Computed values

AgMn3O2F6 (space group P21/c) | PBE+U (remark: another spin order may be lower) | net moment per formula unit: 12.0 μB
TaCo4Be3 (space group P4/mmm) | DFT (r2SCAN) | net moment per formula unit: 0.00 μB
CaY₂HfO₆ (space group R3) | DFT (r2SCAN) | net moment per formula unit: 0.00 μB
Mn2AlCr3S8 (space group R-3m) | DFT (r2SCAN) | net moment per formula unit: 0.00 μB
Ba₂RuCoO₆ (space group Fm3̄m) | DFT-PBEsol (remark: another spin order may be lower) | net moment per formula unit: 5.30 μB
C₃₄H₃₀N₂NiO₁₂ (space group P1̄) | r2SCAN+rVV10 | net moment per formula unit: 2.00 μB
Ba₂AlNbO₆ (space group P6₃/mmc) | DFT (r2SCAN) | net moment per formula unit: 0.00 μB
FeNi₂Pd₂Cu₃ (space group P4mm) | PBEsol+SOC (remark: another spin order may be lower) | net moment per formula unit: 4.11 μB
CaN₈ (space group Im3̄m) | DFT (r2SCAN) | net moment per formula unit: 0.00 μB
LiF (space group P6₃/mmc) | DFT (r2SCAN) | net moment per formula unit: 0.00 μB
MnNiSi (space group P6̄2m) | DFT (r2SCAN) (remark: the magnetic order is undecided) | net moment per formula unit: 3.3 μB
ScReB₂ (space group Pnma) | DFT-PBE | net moment per formula unit: 0.00 μB
Cs₂KNiF₆ (space group Fm3̄m) | DFT-PBEsol | net moment per formula unit: 1.0 μB
ErCoAlGa (space group Cmc21) | DFT-PBEsol (remark: another spin order may be lower) | net moment per formula unit: 2.76 μB
Nd7Se8 (space group Fm-3m) | r2SCAN+rVV10 (remark: 4f moments left out) | net moment per formula unit: 0.00 μB
La₂BiI (space group P6₃/mmc) | DFT-PBE | net moment per formula unit: 0.00 μB